First-principles data

According to GGA-PBEsol, Heusler Co2HfSn [Fm-3m, cubic] has a mean current spin polarization ⟨P⟩ (e-ph scattering only) of 100 %, a largest phonon-limited transport spin polarisation along any direction of 100 %, a magnitude of the mean phonon-limited current spin polarization of 100 % and a phonon-limited electrical resistivity at room temperature in the lowest-resistivity direction of 27.31 μΩ-cm.